First-principles data

## Pt4NiU (F-43m)
rVV10 results
remark: doubtful: the cell and its end members may not have kept one structure
mixing energy relative to UPt5 and UNi5 in the F-43m structure: 98.04 meV per atom